First-principles data

Q: What does HSE06+D3 give for C₂Cl₄N₃P (Cmcm) (+0.5% biaxial strain in the (001) plane)?
A: The maximum distance from P to its first-shell neighbors is 1.608 angstrom.